Simulation summary

formula  symmetry  case  method  remark  result
Sb2SeS2  R-3m  S vacancy, in the growth that favours it most  r²SCAN+rVV10 with HSE06 band edges  further charges may be stable  ΔEf(q = +2) with the Fermi energy at the VBM -1.22 eV; ΔEf(q = 0) with the Fermi energy at the VBM 0.34 eV
BaSc2Te4  Pnma  Zr on Sc's site, site 4c at 0.08 0.25 0.9, in the growth that favours it most  r²SCAN+rVV10 with HSE06 band edges  -  ΔEf(q = +1) with the Fermi energy at the VBM -0.51 eV; ΔEf(q = 0) with the Fermi energy at the VBM 0.31 eV; ΔEf(q = -1) with the Fermi energy at the VBM 1.85 eV
CuSCN  P63mc  Mg on Cu's site, in equilibrium with the phases into which the crystal would decompose  r²SCAN with HSE06 band edges  further charges may be stable  ΔEf(q = +1) with the Fermi energy at the VBM 0.45 eV; ΔEf(q = -1) with the Fermi energy at the VBM 3.00 eV
SrSnP2O8  C2/c  tin interstitial, Δμ at the growth limit of lowest defect ΔHf  r²SCAN with HSE06 band edges  further charges may be stable  ΔEf(q = +4) with the Fermi energy at the VBM -5.74 eV; ΔEf(q = +3) with the Fermi energy at the VBM -4.82 eV; ΔEf(q = +2) with the Fermi energy at the VBM -4.02 eV; ΔEf(q = +1) with the Fermi energy at the VBM 0.03 eV; ΔEf(q = 0) with the Fermi energy at the VBM 3.36 eV
ZnLaSbO  P4/nmm  iron on the zinc site, Δμ at the growth limit of lowest defect ΔHf  r²SCAN with HSE06 band edges  -  ΔEf(q = +1) with the Fermi energy at the VBM 0.42 eV; ΔEf(q = 0) with the Fermi energy at the VBM 0.47 eV; ΔEf(q = -1) with the Fermi energy at the VBM 0.95 eV; ΔEf(q = -2) with the Fermi energy at the VBM 2.07 eV
SnInCo3S2  R-3m  selenium on the sulfur site, Δμ at the growth limit of lowest defect ΔHf  r²SCAN with HSE06 band edges  -  ΔEf(q = 0) with the Fermi energy at the VBM 0.39 eV
hexagonal antiperovskite Ba3SbN  P6_3/mmc  thulium on the barium site, Δμ at the growth limit of lowest defect ΔHf  r²SCAN+rVV10 with HSE06 band edges  further charges may be stable  ΔEf(q = 0) with the Fermi energy at the VBM 1.99 eV
PtP2O6  Pmna  nitrogen on the oxygen site, Wyckoff position 4g (0.25, 0.35, 0.25), chemical potential limit giving the lowest defect formation energy  r²SCAN with HSE06 band edges  further charges may be stable  ΔEf(q = 0) with the Fermi energy at the VBM 3.08 eV; ΔEf(q = -1) with the Fermi energy at the VBM 4.42 eV
MgSrGe  Pnma  boron on the germanium site, Δμ at the growth limit of lowest defect ΔHf  r²SCAN with HSE06 band edges  -  ΔEf(q = 0) with the Fermi energy at the VBM 2.22 eV; ΔEf(q = -1) with the Fermi energy at the VBM 2.23 eV
Ta2Cu3Tl3S8  C2  lead on the thallium site, 4c site (0.18, 0.51, 0.21), most favorable growth conditions for this defect  r²SCAN+rVV10 with HSE06 band edges  -  ΔEf(q = +1) with the Fermi energy at the VBM -0.64 eV; ΔEf(q = -1) with the Fermi energy at the VBM 3.64 eV; ΔEf(q = -2) with the Fermi energy at the VBM 6.53 eV; ΔEf(q = -3) with the Fermi energy at the VBM 9.37 eV
SrB2S4  P2_1/c  strontium interstitial, Δμ at the growth limit of lowest defect ΔHf  r²SCAN with HSE06 band edges  further charges may be stable  ΔEf(q = +2) with the Fermi energy at the VBM 1.51 eV; ΔEf(q = +1) with the Fermi energy at the VBM 3.98 eV; ΔEf(q = 0) with the Fermi energy at the VBM 7.20 eV
zircon-type ScVO4  I41/amd  O vacancy, in the growth that favours it most  r²SCAN with HSE06 band edges  further charges may be stable  ΔEf(q = +1) with the Fermi energy at the VBM -0.61 eV; ΔEf(q = 0) with the Fermi energy at the VBM 2.93 eV
BeCd4Se5  I-4  bromine on the selenium site, 2c site (0, 0.5, 0.25), most favorable growth conditions for this defect  r²SCAN+rVV10 with HSE06 band edges  -  ΔEf(q = +1) with the Fermi energy at the VBM -1.07 eV; ΔEf(q = 0) with the Fermi energy at the VBM 0.88 eV
ferroelectric orthorhombic hafnia  -  nickel interstitial defect, Δμ at the growth limit of lowest defect ΔHf  r²SCAN with HSE06 band edges  further charges may be stable  ΔEf(q = -2) with the Fermi energy at the VBM 13.79 eV
In2La2BaO7  P4_2/mnm  nitrogen on the oxygen site, 8h site at (0, 0.5, 0.11), under the most favorable growth conditions for the defect  r²SCAN with HSE06 band edges  further charges may be stable  ΔEf(q = +3) with the Fermi energy at the VBM -0.36 eV; ΔEf(q = +2) with the Fermi energy at the VBM 0.72 eV; ΔEf(q = +1) with the Fermi energy at the VBM 1.83 eV; ΔEf(q = 0) with the Fermi energy at the VBM 2.95 eV; ΔEf(q = -1) with the Fermi energy at the VBM 4.56 eV
coesite (silicon dioxide)  C2/c  sulfur on the oxygen site, 8f (0.21, 0.46, 0.98), growth conditions giving the lowest defect formation energy  r²SCAN with HSE06 band edges  further charges may be stable  ΔEf(q = +2) with the Fermi energy at the VBM -0.97 eV; ΔEf(q = +1) with the Fermi energy at the VBM -0.49 eV; ΔEf(q = 0) with the Fermi energy at the VBM 1.22 eV